Simulation summary

MgZnCu2N (P4/mmm) | TM | cell volume V (5 atoms): 66.05 Å³